Calculated properties

According to r2SCAN, Ba2CaBiO6 (space group R-3) has a mass per unit volume of 6.36 g/cm3.
At the r2SCAN level, Ca5NiPd2N2 (space group P4/mmm) shows a mass per unit volume of 4.33 g/cm3, a ΔE vs. competing phases of 49 meV atom⁻¹, a cohesive energy per atom of 4.00 eV/atom and an electronic DOS g(EF) of 0.26 per eV per atom.
According to r²SCAN+rVV10, Na2Zr(OH)6 (space group R-3) has a mass per unit volume of 2.79 g/cm3, a ΔE vs. competing phases of 20 meV atom⁻¹ and a cohesive energy per atom of 4.40 eV/atom.
According to r2SCAN, CoAl3O6 (space group R32) (spin polarisation off) has a mass per unit volume of 4.61 g/cm3 and a cohesive energy per atom of 6.05 eV/atom.
According to r2SCAN, BaZrO2 (space group P4/mmm) has a mass per unit volume of 6.13 g/cm3, a ΔE vs. competing phases of 88 meV atom⁻¹, a cohesive energy per atom of 6.26 eV/atom and an electronic DOS g(EF) of 0.15 per eV per atom.
At the r2SCAN level, SrHg2O2Cl2 (space group P21/c) shows a mass per unit volume of 6.80 g/cm3, a ΔE vs. competing phases of -39 meV atom⁻¹ and a cohesive energy per atom of 3.06 eV/atom.
At the r2SCAN level, SrCaAu2As2 (space group Imm2) shows a mass per unit volume of 7.72 g/cm3, a ΔE vs. competing phases of 83 meV atom⁻¹, a cohesive energy per atom of 3.69 eV/atom and an electronic DOS g(EF) of 0.25 per eV per atom.
At the optB86b-vdW level, TaSe3 (space group P21/m) shows a mass per unit volume of 7.96 g/cm3, a ΔE vs. competing phases of -47 meV atom⁻¹ and an electronic DOS g(EF) of 0.17 per eV per atom.
According to r2SCAN, Ti2P (space group P-62m) has a mass per unit volume of 4.77 g/cm3, a ΔE vs. competing phases of 13 meV atom⁻¹, a cohesive energy per atom of 5.40 eV/atom and an electronic DOS g(EF) of 0.90 per eV per atom. In the lab, Ti2P (phase not stated) shows a density of 4.67 g/cm³ (X-ray).
According to r2SCAN, Sr2LaNbO6 (space group C2/m) has a mass per unit volume of 5.499 g/cm3, a mean nearest-neighbour (NN) spacing of 2.143 Å, an a of 10.20 Å, a cell length b of 5.969 Å, a lattice parameter c of 6.021 Å and a cell angle beta (conventional cell) of 124.1 deg.
According to r2SCAN, Pd6Cu (space group C2/m) has a mass per unit volume of 11.50 g/cm3, a mean nearest-neighbour (NN) spacing of 2.697 Å, an a of 8.697 Å, a cell length b of 3.845 Å, a lattice parameter c of 6.127 Å and a cell angle beta (conventional cell) of 98.11 deg.
At the r2SCAN level, Ba3Ge4O6 (space group P-1) shows a mass per unit volume of 5.36 g/cm3 and a cohesive energy per atom of 5.06 eV/atom.